DFT results

InAs [P42/mnm]; WC; volume of the unit cell: 237.9 Å³; number of atoms in the cell: 8
ZrTi3N4Cl4 [Cmm2]; vdW-DF-cx; cell volume V (24 atoms): 418.8 Å³; volume per atom: 17.45 Å³
RbHg2ScTe4 [I222]; HSE06; unit-cell volume: 654.4 Å³; number of atoms in the cell: 16
CdBe<sub>2</sub>S<sub>3</sub> [Cc]; PET-OMAD-S (machine-learned potential); cell volume V (Z = 4): 409.5 Å³; volume per atom: 17.06 Å³
LaBiO<sub>3</sub> [R3c]; r2SCANh; unit cell volume (hexagonal axes, 30 atoms): 514.5 Å³
CsTaO<sub>3</sub> [Pm-3m]; PBEsol; conventional cell volume: 68.49 Å³; number of atoms in the cell: 5
FeRh<sub>14</sub>Zn [Amm2]; r²SCAN; unit-cell volume (32 atoms): 436.8 Å³; volume per atom: 13.65 Å³
Sc<sub>3</sub>Ru<sub>2</sub>GaGe<sub>2</sub> [Cmcm]; r²SCAN; cell volume V (Z = 4): 572.5 Å³
Ag<sub>2</sub>CoAl [Fm-3m]; PBE; unit cell volume: 242.7 Å³; number of formula units Z: 4
LaAgZn2 [Pnma]; PBEsol; cell volume (Z = 4): 320.1 Å³
Bi2MnSe4 [C2/m]; r2SCAN+rVV10; cell volume V (Z = 4): 739.2 Å³
Ba<sub>2</sub>SrFeO<sub>6</sub> [I4/m]; PET-OMat-S (machine-learned potential); unit cell volume: 309.6 Å³; number of atoms in the cell: 20
Cu5InSb [P4/mmm]; PET-OMat-S (machine-learned potential); conventional cell volume (Z = 1): 111.6 Å³
YPd2Zn [Pmma]; PBEsol; volume of the conventional unit cell (8 atoms): 146.3 Å³
Hf<sub>2</sub>PtSe<sub>3</sub>STe<sub>2</sub> [Cm]; rVV10; unit cell volume (Z = 2): 467.1 Å³
MgScCuZn [F-43m]; rev-vdW-DF2; unit cell volume (16 atoms): 272.1 Å³; volume per atom: 17.00 Å³
Ga<sub>5</sub>P<sub>2</sub>As<sub>2</sub>Sb [I-4m2]; MACE-MPA-0 (machine-learned potential); conventional cell volume: 471.2 Å³; number of formula units Z: 2; volume per atom: 23.56 Å³
RuB2 [Pmmn]; PBEsol; unit cell volume (6 atoms): 53.03 Å³
Pb<sub>2</sub>TiSnO<sub>6</sub> [P4mm]; MACE-MPA-0 (machine-learned potential); unit cell volume: 138.2 Å³; number of formula units Z: 1; volume per atom: 13.82 Å³
Hf2TiO6 [I4/mmm]; MACE-MPA-0 (machine-learned potential); unit cell volume: 187.4 Å³; number of formula units Z: 2; volume per atom: 10.41 Å³
W<sub>2</sub>MoS<sub>9</sub> [Cmmm]; PBEsol; volume of the unit cell (24 atoms): 655.1 Å³
ZrTi<sub>2</sub>S [P4<sub>2</sub>/n]; r²SCAN; cell volume (32 atoms): 525.1 Å³
4H-CdI2 [P63mc]; PBE+D3(BJ); unit cell volume (Z = 2): 212.5 Å³; volume per atom: 35.42 Å³
SrSnO<sub>3</sub> [P6<sub>3</sub>mc]; PBE; volume of the conventional unit cell (Z = 2): 176.7 Å³